Computed values

C<sub>24</sub>H<sub>30</sub>S<sub>2</sub>Se<sub>4</sub> (space group P-1) was studied in r²SCAN+rVV10, where its energy above the ground-state hull equals 127 meV atom⁻¹, its cohesive energy equals 4.57 eV atom⁻¹ and its density ρ equals 1.96 g/cm³.
AuLaBaSe<sub>3</sub> (space group P2<sub>1</sub>/m) was studied in r²SCAN+rVV10, where its energy above the ground-state hull equals 53 meV atom⁻¹, its cohesive energy equals 4.83 eV atom⁻¹, its density ρ equals 6.65 g/cm³ and its SOC-corrected formation energy equals -1.762 eV atom⁻¹.